formula  space group  case  method  result
TlAg2RhBr6  R-3  -  r2SCAN+rVV10  effective hole mass parallel to the ab plane 1.9 m_e; c-axis hole effective mass 2.6 m_e
CdNpCl6  C2/m  -  r2SCAN+rVV10  mdh* 13 m_e; effective density of states in the valence band at 300 K 1.2e+21 per cm³; spacing between the uppermost valence band and the next one of like spin 0.00 eV
Ba3Pd3Zn8  Immm  -  r2SCAN  plasma energy 3.62 eV; rms band velocity at the Fermi level 4.87 ×10⁵ m/s; ρλ 20.2 ×10⁻¹⁶ Ω m²; lowest Drude plasma frequency 2.85 eV; max. plasma freq. 4.42 eV; ρ × λ (best axis) 14.8 ×10⁻¹⁶ Ω m²
CsAuSe3  C2/c  -  r2SCAN+rVV10  average atomic basin volume of cesium from Bader analysis 37.0 Å^3; average atomic basin volume of gold from Bader analysis 29.0 Å^3; average atomic basin volume of selenium from Bader analysis 29.7 Å^3
scandium aluminate perovskite  Pnma  -  HSE06+D3  E_form -3.53 eV/atom
wurtzite manganese(II) sulfide (11-20) surface  -  terminated by MnS over MnS  r2SCAN  occupied surface-state energy relative to the VBM 0.23 eV; isotropic surface stress f (tensile positive) 0.2 N/m
Mg3CrN3  P6_3/mmc  -  r2SCAN  E_form -0.78 eV/atom
fergusonite yttrium niobate  C2/c  Y interstitial  HSE06  (+3/+2) triple donor level above the valence band 3.52 eV; (+3/+2) triple donor level below the conduction band 1.71 eV; (-2/-3) triple acceptor level above the valence band 5.01 eV; (-2/-3) triple acceptor level below the conduction band 0.23 eV